Calculations on NbPdAs8 (P-31c, trigonal) with r2SCAN+rVV10 yield a conventional cell volume (20 atoms) of 382.4 Å³.

With DFT (r2SCAN), we obtain for YAg2ScO4 (P-3m1) a conventional cell volume (8 atoms) of 121.2 Å³ and a volume per atom of 15.15 Å³.

With optPBE-vdW, we obtain for Pt2NiAl3 (P4/mmm, tetragonal) a conventional cell volume (6 atoms) of 84.11 Å³.

With DFT-LDA, we obtain for CGe4Si7 (Cm) a conventional cell volume of 440.7 Å³, a number of atoms in the cell of 24 and a volume per atom of 18.36 Å³.

Calculations on LuScAl2O6 (R3, rhombohedral) with DFT (r2SCAN) yield a conventional cell volume (hexagonal axes, 30 atoms) of 297.9 Å³.

Calculations on MgPtCuIn (F-43m, cubic) with hybrid DFT (HSE06) yield a conventional cell volume (Z = 4) of 262.3 Å³.

Calculations on Tb5CoBi3 (P6_3/mcm, hexagonal) with DFT (PBE) yield a conventional cell volume of 491.0 Å³ and a number of atoms in the cell of 18.

With r2SCANh, we obtain for HoTa3O9 (P2_1/m, monoclinic) a conventional cell volume (26 atoms) of 317.2 Å³ and a volume per atom of 12.20 Å³.

Calculations on melilite-type Sr2ZnGe2OS6 with DFT (PBEsol) yield a conventional cell volume (Z = 2) of 538.5 Å³.

Calculations on InGa3P4 (P3m1) with PET-OMat-S (machine-learned potential) yield a conventional cell volume of 177.9 Å³, a number of atoms in the cell of 8 and a volume per atom of 22.24 Å³.

With r2SCAN+rVV10, we obtain for Cu3NbTe2Se2 (Cmm2, orthorhombic) a conventional cell volume of 382.6 Å³ and a number of formula units Z of 2.

Calculations on Cu2Ni (P-3m1, trigonal) with r2SCAN+rVV10 yield a conventional cell volume of 32.67 Å³ and a number of atoms in the cell of 3.

With SevenNet-0 (machine-learned potential), we obtain for chalcopyrite magnesium silicon diphosphide a conventional cell volume (Z = 4) of 339.2 Å³.

With r2SCAN+rVV10, we obtain for In2Se3 (indium sesquiselenide) (C2/m, monoclinic) a conventional cell volume (20 atoms) of 571.2 Å³.

Calculations on K2Pt3Se4 (Fmmm, orthorhombic) with WC yield a conventional cell volume (Z = 4) of 927.5 Å³.

Calculations on In2Mo3O12 (indium(III) molybdate) (R3, rhombohedral) with DFT (r2SCAN) yield a conventional cell volume (hexagonal axes) of 1042 Å³ and a number of formula units Z of 3.

With DFT (r2SCAN), we obtain for NbIr2 (P-1, triclinic) a conventional cell volume of 92.23 Å³ and a number of formula units Z of 2.

Calculations on YCoO3 (yttrium orthocobaltite) (R3c, rhombohedral) with DFT (PBE) yield a conventional cell volume (hexagonal axes, Z = 6) of 313.3 Å³ and a volume per atom of 10.44 Å³.

With DFT (PBEsol), we obtain for TaTi2C2Si (P3m1, trigonal) a conventional cell volume (12 atoms) of 144.4 Å³.

Calculations on L12 MgAg3 (Pm-3m, cubic) with AM05 yield a conventional cell volume (Z = 1) of 69.08 Å³.

With r2SCAN+rVV10, we obtain for K2MgBr6 (C2/m, monoclinic) a conventional cell volume of 565.0 Å³ and a number of atoms in the cell of 18.

Calculations on Ti4NbN5 (R-3m) with PET-OMAD-S (machine-learned potential) yield a conventional cell volume (hexagonal axes, 30 atoms) of 285.8 Å³.

With DFT (r2SCAN), we obtain for CsRbHfO3 (P2_1/m, monoclinic) a conventional cell volume of 245.4 Å³ and a number of formula units Z of 2.

Calculations on AuAg2Sn (I-4m2, tetragonal) with DFT (PBEsol) yield a conventional cell volume (8 atoms) of 146.3 Å³.

Calculations on SmTaO4 (P2/c) with DFT (r2SCAN) yield a conventional cell volume of 154.0 Å³ and a number of formula units Z of 2.

With rigid-ion Morse (force field), we obtain for delafossite copper scandium oxide (R-3m, rhombohedral) a conventional cell volume (hexagonal axes, 12 atoms) of 152.7 Å³.

Calculations on MnOF2 (P2_1/c, monoclinic) with DFT (PBEsol) yield a conventional cell volume of 197.2 Å³ and a number of formula units Z of 4.

Calculations on BaTaVO6 (P3, trigonal) with DFT (r2SCAN) yield a conventional cell volume (Z = 1) of 133.2 Å³.

With DFT (r2SCAN), we obtain for PdAuIn4 (P4/mmm, tetragonal) a conventional cell volume of 136.0 Å³, a number of formula units Z of 1 and a volume per atom of 22.66 Å³.

With DFT-LDA, we obtain for cubic bismuth(III) fluoride a conventional cell volume (Z = 4) of 176.4 Å³.

Calculations on Al4Ge (I4/m, tetragonal) with DFT (PBEsol) yield a conventional cell volume of 165.5 Å³ and a number of formula units Z of 2.

With DFT (r2SCAN), we obtain for SrNiGa (C2/m, monoclinic) a conventional cell volume of 259.7 Å³, a number of formula units Z of 4 and a volume per atom of 21.64 Å³.